rhombohedral HgIn₄As₄Se (space group #160), magnesium incorporated on the indium sublattice (Mg_In), 3a (0, 0, 0.6) / HSE / ε(0/-) − Ev: 0.03 eV / Ec − ε(0/-): 0.27 eV
scheelite calcium tungstate, calcium on the tungsten site (Ca_W) / DD-RSH-CAM (remark: further charges may be stable) / ε(4+/2+) − Ev: 2.07 eV / Ec − ε(4+/2+): 5.27 eV / ε(2+/+) − Ev: 2.49 eV / Ec − ε(2+/+): 4.85 eV / ε(+/0) − Ev: 2.95 eV / Ec − ε(+/0): 4.39 eV
HfSiO4 (space group I41/amd), Al on Si's site next to Al on Si's site / HSE / ε(0/2-) − Ev: 1.19 eV / Ec − ε(0/2-): 6.05 eV
ordered Hf₀.₅Zr₀.₅O₂ (space group #7), interstitial hydrogen atom next to a zirconium monovacancy (Hᵢ–V_Zr), chemically ordered alloy / r²SCAN (remark: the host may rearrange around v_Zr–H_i(+1); the host may rearrange around v_Zr–H_i(0)) / ε(+/0) − Ev: 0.45 eV